DFT results

Sr<sub>8</sub>Ca (space group #139) by PET-OMat-S (machine-learned potential) -> volume of the unit cell (18 atoms) 960.2 Å³, volume per atom 53.34 Å³